DFT results

[r2SCAN] coloradoite (HgTe): volume of the conventional unit cell (8 atoms) = 284.0 Å³
[PBEsol+U] AgCuSe (Cmcm): cell volume V = 229.9 Å³, number of atoms in the cell = 12, volume per atom = 19.15 Å³
[r2SCAN] Cs₃Pb₂P₇O₂₁ (P1̄): volume of the unit cell = 1085 Å³, number of atoms in the cell = 66
[optB88-vdW] NiAgAs (F4̄3m): cell volume V = 204.6 Å³, number of formula units Z = 4
[r²SCAN+rVV10] CuIn₃P₂Te₂ (P4̄m2): conventional cell volume (8 atoms) = 220.7 Å³
[PET-OMAD-S (machine-learned potential)] Al₃B₅P₅As₃ (P3m1): volume of the conventional unit cell = 245.4 Å³, number of formula units Z = 1
[r²SCAN+D4] Tl2Cu2SnS4 (Ibam): unit cell volume (Z = 4) = 814.3 Å³
[PET-OMat-S+D3(BJ) (machine-learned potential)] Cd₂MgTe₃ (I4̄m2): cell volume = 409.4 Å³, number of atoms in the cell = 12
[HSE06] Mg2GeO4 (Imma): unit cell volume = 572.6 Å³, number of formula units Z = 8
[LDA] C₂Si₃ (R3̄m): unit cell volume (hexagonal axes, Z = 6) = 337.8 Å³
[r2SCAN] CaGe (Cmcm): cell volume = 197.0 Å³, number of formula units Z = 4
[r²SCAN-L] Hf₂CuNi₃Al₂ (P4̄m2): unit-cell volume = 112.5 Å³, number of atoms in the cell = 8